Computed values

Na2RuBr6 (R-3)
functional: rVV10+SOC
remark: another spin order may be lower
total spin moment: 1.95 μB per formula unit

C4MnNTe5 (C2/c)
functional: HSE06+D3(BJ)
remark: another spin order may be lower
total spin moment per formula unit: 1.89 μB

MnTa2S6 (P-1)
functional: r2SCAN+rVV10
magnetic moment per formula unit: 0.00 μB

Hf2TeSe3 (P-3m1)
functional: r2SCAN+rVV10
total spin moment per formula unit: 0.00 μB

NbCo2Pt (I-4m2)
functional: r2SCAN+rVV10
magnetic moment: 2.23 μB/formula unit

Cs2KUCl6 (Fm-3m)
functional: r2SCAN+U
net magnetic moment: 3.0 μB per formula unit

TlLa4Te3 (I4/mmm)
functional: r2SCAN+rVV10
magnetic moment per formula unit: 0.00 μB

RhNi2Ag3 (P4/mmm)
functional: HISS
remark: another spin order may be lower
net magnetic moment: 3.23 μB/formula unit

BaPdGa6 (P4/mmm)
functional: r2SCAN+rVV10
net moment: 0.00 μB per formula unit

Nb2Co (P-3m1)
functional: WC
remark: another spin order may be lower
magnetic moment per formula unit: 1.04 μB

CoPd3 (P63/mmc)
functional: r2SCAN meta-GGA
net moment per formula unit: 3.14 μB

Fe3Co2Pt (P4/mmm)
functional: DFT (PBEsol)
remark: another spin order may be lower
total spin moment: 11.99 μB per formula unit

TaBO4 (I41/a)
functional: r2SCAN meta-GGA
magnetic moment per formula unit: 0.00 μB

BiThO3(IO3) (Pc)
functional: r2SCAN+D4
magnetic moment: 0.00 μB/formula unit

Be3P2 (I41/acd)
functional: r2SCAN meta-GGA
net moment: 0.00 μB per formula unit

Ba3W2O9 (R-3c)
functional: HSE06 hybrid DFT
net moment: 0.00 μB/formula unit

CaAg6 (I4/mmm)
functional: r2SCAN meta-GGA
total magnetic moment: 0.00 μB per formula unit

CrTiN2 (R-3m)
functional: r2SCAN meta-GGA
net moment per formula unit: 2.03 μB

actinium(III) iodide (Cmcm)
functional: r2SCAN+rVV10
total spin moment: 0.00 μB/formula unit

Li5Sc2Zr3S10 (P3m1)
functional: r2SCAN meta-GGA
total spin moment: 0.00 μB/formula unit

Cu3CoN (R3m)
functional: DFT-LDA
net magnetic moment per formula unit: 0.00 μB

AsTeO4Br (P21/m)
functional: r2SCAN+rVV10
magnetic moment per formula unit: 0.00 μB

Ca2Co3Ir2B4 (Fmmm)
functional: r2SCAN meta-GGA
net magnetic moment: 0.00 μB per formula unit

SrPbS2 (P4/mmm)
functional: r2SCAN meta-GGA
total spin moment: 0.00 μB/formula unit

ScTi4Mn2 (I4/mmm)
functional: DFT (PBEsol)
remark: the magnetic order is undecided
total spin moment: 0.00 μB per formula unit

cobalt thiophosphate (C2/m)
functional: rVV10
remark: other calculations of this phase find no net moment
total magnetic moment per formula unit: 1.0 μB

Ba3Ge2N2 (P21/m)
functional: DFT (PBE)
net magnetic moment: 0.00 μB per formula unit

NaReO3 (Pm-3m)
functional: r2SCAN meta-GGA
remark: the magnetic order is undecided
magnetic moment: 0.00 μB per formula unit

Ba2PtSiO6 (P-3m1)
functional: r2SCAN meta-GGA
total spin moment: 0.00 μB/formula unit

Ag2CoBr4 (I-42m)
functional: r2SCAN meta-GGA
remark: other calculations of this phase find no net moment
magnetic moment: 3.00 μB per formula unit

Ag2CrS2F (P-3m1)
functional: r2SCAN meta-GGA
magnetic moment: 0.00 μB/formula unit

Cu9Zn2Si2 (I-43m)
functional: r2SCAN meta-GGA
total magnetic moment per formula unit: 0.00 μB